First-principles data

ClLuTe (space group Pmmn)
functional: r2SCAN+rVV10
density-of-states mass md* for holes: 0.89 m₀
valence band effective density of states Nv at 300 K: 2.1e+19 cm^-3
energy separation ΔE to the next valence band: 0.85 eV